Computed values

Task: estimate the r2SCAN result for Zn2AuPt (I4/mmm).
Answer: volume of the unit cell (8 atoms) 118.6 Å³

Task: estimate the rigid-ion Morse (force field) result for ilmenite-type TiMgO3.
Answer: unit cell volume (hexagonal axes) 317.1 Å³ and number of atoms in the cell 30

Task: estimate the HSE06 result for MoCoF6 (R-3) (remark: not the ground state).
Answer: cell volume V (hexagonal axes, 24 atoms) 351.8 Å³ and volume per atom 14.66 Å³

Q: What does HSE06 give for MgZn3Se2Te2 (Cm)?
A: The cell volume V is 431.3 Å³ and the number of formula units Z is 2.

Task: estimate the r2SCAN result for Fe5WSi4 (P4/mmm).
Answer: unit-cell volume (10 atoms) 107.4 Å³

Q: What does HSE06+D3 give for AuZnCuSiTe4 (I-4)?
A: The unit-cell volume (Z = 2) is 427.4 Å³ and the volume per atom is 26.71 Å³.

Task: estimate the r2SCAN result for CaSO4 (P6222).
Answer: conventional cell volume (Z = 3) 265.0 Å³

Task: estimate the HSEsol result for Ag15Cd8ZnGe7BSe32 (P1).
Answer: volume of the conventional unit cell (Z = 1) 1617 Å³

Q: What does PBEsol give for α-GeTe (R3m)?
A: The volume of the conventional unit cell (hexagonal axes) is 157.5 Å³ and the number of atoms in the cell is 6.

Task: estimate the r2SCAN result for Ge7Se6Te (C2/m).
Answer: volume of the unit cell (Z = 2) 638.9 Å³

Task: estimate the PBEsol result for GaSb (Cmc21).
Answer: unit cell volume (8 atoms) 228.0 Å³

Task: estimate the r2SCAN+rVV10 result for InGaSe (P-3m1).
Answer: cell volume V (Z = 26) 1967 Å³

Task: estimate the r2SCAN result for Ta4Nb3 (P6/mmm).
Answer: unit cell volume (7 atoms) 129.1 Å³

Q: What does r2SCAN give for UCsOCl4 (P4/mcc)?
A: The volume of the conventional unit cell is 454.4 Å³ and the number of atoms in the cell is 14.

Q: What does PBE give for NiCoGeSi (Pmc21)?
A: The volume of the unit cell is 102.1 Å³ and the number of atoms in the cell is 8.

Q: What does PBEsol give for AuYBaTe3 (Cmcm)?
A: The volume of the unit cell is 734.2 Å³ and the number of atoms in the cell is 24.

Task: estimate the PET-OMat-S (machine-learned potential) result for VYO4 (P4/nbm).
Answer: volume of the conventional unit cell 144.9 Å³ and number of formula units Z 2

Q: What does r2SCAN give for ThSmN2Br (P2/m)?
A: The unit-cell volume is 210.4 Å³ and the number of atoms in the cell is 10.

Q: What does r2SCAN give for Al7NP3As3 (R3m)?
A: The volume of the unit cell (hexagonal axes, 42 atoms) is 839.5 Å³.

Q: What does r2SCAN give for B2 AuMg?
A: The cell volume is 35.17 Å³, the number of atoms in the cell is 2 and the volume per atom is 17.59 Å³.

Q: What does r2SCAN+U+rVV10 give for Cr3TeI6Br (P3m1)?
A: The unit cell volume (11 atoms) is 347.7 Å³.

Q: What does PET-MAD-S 1.6 (machine-learned potential) give for VTaO5 (C2/m)?
A: The unit cell volume is 473.4 Å³, the number of atoms in the cell is 28 and the volume per atom is 16.91 Å³.

Task: estimate the LDA result for W2MgCaO8 (I-4).
Answer: conventional cell volume (24 atoms) 270.9 Å³

Q: What does PET-OMat-S (machine-learned potential) give for double perovskite WCrSr2O6?
A: The conventional cell volume (Z = 4) is 511.0 Å³.

Q: What does r2SCAN give for CoCuNb (P63/mmc)?
A: The volume of the unit cell is 79.12 Å³ and the number of atoms in the cell is 6.

Task: estimate the PBE result for In2TeS (R-3m).
Answer: cell volume (hexagonal axes) 323.1 Å³ and number of formula units Z 3

Q: What does N12 give for In4ZnPd (P4/mmm)?
A: The unit cell volume (6 atoms) is 133.5 Å³.

Q: What does PBEsol give for Ga2NAs (P3m1)?
A: The conventional cell volume is 66.52 Å³ and the number of atoms in the cell is 4.

Q: What does PBEsol+D3(BJ) give for Cd4Sb2Te (I4/mmm)?
A: The cell volume V is 421.4 Å³ and the number of formula units Z is 2.

Task: estimate the r2SCAN result for Ca2CdAsBi (Cmc21).
Answer: unit cell volume 561.7 Å³ and number of atoms in the cell 20

Q: What does r2SCAN give for Ti3TaSi2 (Fmm2)?
A: The unit cell volume is 373.2 Å³, the number of formula units Z is 4 and the volume per atom is 15.55 Å³.

Task: estimate the rVV10 result for AlGa3Sn4Te4 (Pm).
Answer: unit-cell volume (12 atoms) 405.0 Å³